| Crystal | Symmetry | Functional | Result | measured |
|---|---|---|---|---|
| Bi3TaO7 | C2221 | r²SCAN | energy above hull 20 meV/atom; cohesive energy 5.05 eV/atom; density 9.33 g/cm³; formation energy with spin-orbit coupling -1.760 eV/atom | Bi3TaO7 (phase not stated): density = 9.327 g/cm³ (from XRD lattice parameters) |
| SrGaF5 | P212121 | r²SCAN | energy above hull 16 meV/atom; cohesive energy 4.79 eV/atom; density 4.56 g/cm³ | - |
| C11H14BCoF4 | Cc | r2SCAN+rVV10 | energy above hull 113 meV/atom; cohesive energy 4.80 eV/atom; density 1.73 g/cm³ | - |
| NiSn(PO4)2 | P21/m | r2SCAN+U | energy above hull 33 meV/atom; density 4.38 g/cm³; formation energy with spin-orbit coupling -2.151 eV/atom | - |
| CsAgPS3 | C2/m | r2SCAN+rVV10 | energy above hull 27 meV/atom; cohesive energy 3.51 eV/atom; density 3.73 g/cm³ | - |
| Zn2AlO2N | Cmc21 | r²SCAN | energy above hull 10 meV/atom; cohesive energy 4.53 eV/atom; density 5.00 g/cm³ | - |
| C4H3BF2LiNO4 | Pnma | r2SCAN+rVV10 | energy above hull 183 meV/atom; cohesive energy 5.26 eV/atom; density 1.76 g/cm³ | - |
| SrMnPtO6 | P312 | r²SCAN | energy above hull 73 meV/atom; cohesive energy 4.68 eV/atom; density 6.01 g/cm³; formation energy with spin-orbit coupling -1.614 eV/atom | - |
| SrRh2O4 | Pnma | r²SCAN | energy above hull 0.0 meV/atom; cohesive energy 5.04 eV/atom; density 7.38 g/cm³ | - |
| TlPu2Br6 | P-31m | r2SCAN+U | energy above hull 11 meV/atom; density 5.47 g/cm³ | - |
| C8H12Cl3N5Os | C2/c | r2SCAN+rVV10 | energy above hull 285 meV/atom; cohesive energy 4.51 eV/atom; density 2.47 g/cm³; formation energy with spin-orbit coupling -0.156 eV/atom | - |
| MgZn3(CO3)4 | R-3 | r²SCAN | energy above hull 0.0 meV/atom; cohesive energy 5.27 eV/atom; density 4.10 g/cm³ | - |
| Ca2CdSbP | Cmc21 | r2SCAN+rVV10 | energy above hull 16 meV/atom; cohesive energy 3.43 eV/atom; density 4.42 g/cm³; formation energy with spin-orbit coupling -1.009 eV/atom | - |
| C6H5ClIN | P212121 | r2SCAN+rVV10 | energy above hull 293 meV/atom; cohesive energy 4.71 eV/atom; density 2.33 g/cm³; formation energy with spin-orbit coupling -0.031 eV/atom | - |
| HgCd7Te8 | F-43m | r2SCAN+rVV10 | energy above hull 2 meV/atom; cohesive energy 2.35 eV/atom; density 6.02 g/cm³; formation energy with spin-orbit coupling -0.466 eV/atom | - |
| WMo3Te4Se4 | P3m1 | r2SCAN+rVV10 | energy above hull 52 meV/atom; cohesive energy 4.38 eV/atom; density 7.80 g/cm³; formation energy with spin-orbit coupling -0.433 eV/atom | - |
| Ag2CuHgF6 | P21/c | r2SCAN+U | energy above hull 27 meV/atom; density 7.03 g/cm³; formation energy with spin-orbit coupling -1.499 eV/atom | - |
| Rb2PaPo3 | C2/m | r2SCAN+rVV10 | energy above hull 0.0 meV/atom; cohesive energy 3.64 eV/atom; density 6.59 g/cm³; formation energy with spin-orbit coupling -0.921 eV/atom | - |
| C9H6O4Zn | P21/c | r2SCAN+rVV10 | energy above hull 159 meV/atom; cohesive energy 5.31 eV/atom; density 2.07 g/cm³ | - |
| MgFeRhO4 | P4122 | r2SCAN+U | energy above hull 6 meV/atom; density 5.36 g/cm³ | - |
| CmZn3As3 | R-3 | r²SCAN | energy above hull 0.0 meV/atom; cohesive energy 3.04 eV/atom; density 7.30 g/cm³; net moment 0.00 μB per formula unit; formation energy with spin-orbit coupling -0.636 eV/atom | - |
| C12H8CuN4S2 | C2/c | r2SCAN+rVV10 | energy above hull 237 meV/atom; cohesive energy 5.15 eV/atom; density 1.80 g/cm³ | - |
| Rb2HgSeBr6 | I4/mmm | r2SCAN+rVV10 | energy above hull 77 meV/atom; cohesive energy 2.38 eV/atom; density 4.41 g/cm³; formation energy with spin-orbit coupling -0.975 eV/atom | - |
| Pb2BiF11 | Ibam | r²SCAN | energy above hull 17 meV/atom; cohesive energy 3.47 eV/atom; density 6.29 g/cm³; formation energy with spin-orbit coupling -2.119 eV/atom | - |
| Ra4PbTe5 | I4/mmm | r2SCAN+rVV10 | energy above hull 45 meV/atom; cohesive energy 3.88 eV/atom; density 6.51 g/cm³; formation energy with spin-orbit coupling -1.626 eV/atom | - |
| C6H6AgN3O5 | P-1 | r2SCAN+rVV10 | energy above hull 344 meV/atom; cohesive energy 4.74 eV/atom; density 2.59 g/cm³ | - |
| FrMnVF6 | Imma | r2SCAN+U | energy above hull 0.0 meV/atom; density 4.85 g/cm³; formation energy with spin-orbit coupling -3.138 eV/atom | - |
| NaHS4 | P-1 | r2SCAN+rVV10 | energy above hull 67 meV/atom; cohesive energy 2.97 eV/atom; density 1.87 g/cm³ | - |
| ScPuO3 | Pnma | r²SCAN | energy above hull 10 meV/atom; cohesive energy 6.79 eV/atom; density 8.69 g/cm³; formation energy with spin-orbit coupling -3.619 eV/atom | - |
| CaGeSiO5 | C2/c | r²SCAN | energy above hull 0.0 meV/atom; cohesive energy 5.85 eV/atom; density 4.24 g/cm³ | - |
| PbGaIO6 | P312 | r²SCAN | energy above hull 0.0 meV/atom; cohesive energy 3.74 eV/atom; density 6.64 g/cm³; formation energy with spin-orbit coupling -1.028 eV/atom | - |
| Gd5Y11O24 | P1 | r²SCAN | energy above hull 1 meV/atom; cohesive energy 7.16 eV/atom; density 5.87 g/cm³ | - |